Simulation summary

Calculations on VCrNiO5 (C2/c) with DFT (r2SCAN) yield an E(lowest non-altermagnetic order) − E(lowest altermagnetic order) of -2.6 meV per magnetic atom.

Calculations on YAgCsCl5 (C2/c) with r2SCAN+rVV10 yield an EFG V_zz (Y) of 3.02 ×10²¹ V/m² and an EFG asymmetry (Y) of 0.72.

Calculations on K2GeBr4 (Fdd2) with r2SCAN+rVV10 yield an n-type DOS effective mass of 2.6 m_0, a N_c at 300 K of 1e+20 per cm³, a CB1–CB2 separation of 0.00 eV, a hole effective mass of 9.2 m_0, an effective hole mass for density of states calculations of 13 m_0 and a valence-band effective DOS at 300 K of 1.1e+21 per cm³.

With Boltzmann equation in r2SCAN+U, we obtain for CuNa4O3 (Cc) a proportion of κ_lat due to intermode phonon tunnelling at 300 K (Boltzmann transport, r²SCAN+U) of 51.00 % and an average phonon linewidth-to-frequency ratio at 300 K from the Boltzmann transport equation with r2SCAN+U of 7.30 %.

Calculations on Co2La2P2N (C2/m) with r2SCAN+SOC yield an anisotropy constant K of 0.41 MJ/m³, a magnetic anisotropy energy (MAE) of 0.15 meV per magnetic atom, a magnetocrystalline anisotropy field μ₀H_A of 3.9 T, a magnetic hardness parameter √(K/(μ₀M_s²)) of 2.70, an upper limit of the energy product of 14 kJ/m³ and a magnetization due to electron spin of 0.27 T.

With DFT (r2SCAN), we obtain for Ti2N (P-3m1) an EFG V_zz (Ti) of -0.70 ×10²¹ V/m², an EFG asymmetry (Ti) of 0.00, a Ti quadrupolar coupling magnitude of 4.17 MHz, a highest ν_NQR(Ti) of 0.894 MHz and an EFG V_zz (N) of 0.02 ×10²¹ V/m².

With HSE06+SOC, we obtain for hole-type charge carriers in Bi6HfO16P2 (C2) a 300 K Seebeck coefficient when doped to 1e+18 carriers per cubic centimeter of 686 uV/K, a 300 K Seebeck coefficient when doped to 1e+19 carriers per cubic centimeter of 489 uV/K, a 300 K Seebeck coefficient when doped to 1e+20 carriers per cubic centimeter of 294 uV/K and a 300 K Seebeck coefficient when doped to 1e+21 carriers per cubic centimeter of 116 uV/K.

Calculations on CuCa2LiH6 (Fm-3m) with DFT (r2SCAN) yield an energy above the ground-state hull of 48 meV/atom, an energy of cohesion of 2.81 eV per atom and a crystal density of 2.77 g/cc.

With GW (G0W0 from r2SCAN), we obtain for AgYBaSe3 (Cmcm) a calculated E_g^dir of 2.81 eV, a renormalisation factor Z at the valence-band maximum of 0.78, a quasiparticle renormalization factor Z at the CBM of 0.80, a calculated band gap including spin-orbit coupling of 2.43 eV and a calculated lowest direct bandgap including spin-orbit interaction of 2.74 eV.

Calculations on SnAg2SrSe4 (I222) with r2SCAN+rVV10 yield an occupied Se 4p band center relative to the valence band maximum of -3.72 eV.

Calculations on S on the Hg site in alpha-HgS with hybrid DFT (HSE06) (remark: further charges may be stable) yield a trap level E_t − E_v (+2/0) of 0.53 eV and a trap depth E_c − E_t (+2/0) of 1.77 eV.

Calculations on MgCo2O4 (P4122) with DFT (r2SCAN) yield a fully quasi-harmonic mean linear thermal expansivity at T = 300 K computed with r2SCAN of 6.1 10⁻⁶/K, a fraction of the positive contribution to thermal expansion canceled by modes with negative Grüneisen parameters at 300 K (r2SCAN) of 0.00 % and a phonon thermal conductivity divided by linear expansion coefficient at 300 K from r2SCAN of 5.20 MW/m.

Calculations on Rh (Cmcm) with DFT (r2SCAN) yield a minimum Rh–Rh interatomic distance of 2.57 Å.

Calculations on In4As3S (I-42m) with r2SCAN+rVV10 yield a volume of 28.6 Å3/atom.

Calculations on Fm-3m AgCl(100) on I4/mmm SnF4(001) with r2SCAN+rVV10 with HSE06 band edges yield a valence band discontinuity ΔE_v (positive if higher in the film) of 4.77 eV and a conduction band discontinuity ΔE_c (positive if higher in the film) of 1.58 eV.

Calculations on AlAs(110) on a Cu2SiSe3(010) substrate with r2SCAN+rVV10 yield a work of separation W_sep of 1.57 J/m2, a closest atomic contact across the interface of 2.33 Å and an interface dipole of -0.376 eV.